Hg2SeTe (R3m) by Stillinger-Weber (force field) => volume of the unit cell (hexagonal axes) 740.1 Å³, number of atoms in the cell 24, volume per atom 30.84 Å³
PdNi4FeSb (P4/mmm) by r2SCAN => unit cell volume (Z = 1) 95.48 Å³
ZnPt3Rh (Cmcm) by r2SCAN => cell volume 291.6 Å³, number of formula units Z 4, volume per atom 14.58 Å³
InPd (P6/mmm) by PBEsol => unit cell volume (6 atoms) 119.5 Å³
Hf2ZrSiO8 (Pm) by SevenNet-0+D3(BJ) (machine-learned potential) => cell volume V (12 atoms) 137.4 Å³
Fe6CGe2 (P-62m) by r2SCAN => unit cell volume 100.0 Å³, number of formula units Z 1
Ga5InBa4Si2 (Imm2) by HSE06 => unit cell volume 696.5 Å³, number of atoms in the cell 24
MoHf3B4 (Pm) by r2SCAN => conventional cell volume (8 atoms) 97.04 Å³
SnGeSi2O8 (Pmmm) by PBEsol => volume of the conventional unit cell 112.2 Å³, number of formula units Z 1
4Hb-TaS2 by optB86b-vdW => conventional cell volume 227.9 Å³, number of formula units Z 4, volume per atom 18.99 Å³
MgCdGe2O6 (R3) by PBEsol => unit cell volume (hexagonal axes) 316.8 Å³, number of formula units Z 3, volume per atom 10.56 Å³
GaFe2Li3O6 (P-3m1) by r2SCAN+U => unit-cell volume (12 atoms) 108.4 Å³, volume per atom 9.030 Å³